Calculated properties

When P in Im-3m is calculated with r2SCAN+D4, the unit cell volume is 28.08 Å³ and the number of atoms in the cell is 2.